Computed values

Crystal  Space group  Method  Result
RbCu2TaTe4  Ama2  r²SCAN+rVV10  unit-cell volume 987.5 Å³; number of atoms in the cell 32
B2 MgTl  Pm-3m  r²SCAN  volume of the unit cell 47.88 Å³; number of atoms in the cell 2
TiWMoAl5  P4/mmm  PBEsol  cell volume 121.9 Å³; number of atoms in the cell 8
La3SiTe2  C2/c  r²SCAN+rVV10  unit cell volume 786.0 Å³; number of atoms in the cell 24
CaSiH  R-3m  r²SCAN+rVV10  unit-cell volume (hexagonal axes) 317.3 Å³; number of atoms in the cell 18
InGaSe3  P6_3/mmc  PBEsol  unit cell volume (Z = 2) 245.7 Å³
BaAlSiH  P3m1  PBE+D3  unit cell volume (Z = 1) 83.42 Å³
HfNb4BC4  R-3m  r²SCAN  cell volume (hexagonal axes, Z = 3) 350.1 Å³
Au6InBi5  R32  PET-OMat-S (machine-learned potential)  cell volume (hexagonal axes) 930.9 Å³; number of atoms in the cell 36
C3H9ClSn  P2_1/m  rVV10  volume of the conventional unit cell (Z = 2) 319.8 Å³
Sc2HfIn  P4/mmm  HSE12s  conventional cell volume 92.43 Å³; number of formula units Z 1
La3Hg2  I4/mmm  MS0  volume of the unit cell 298.6 Å³; number of formula units Z 2; volume per atom 29.86 Å³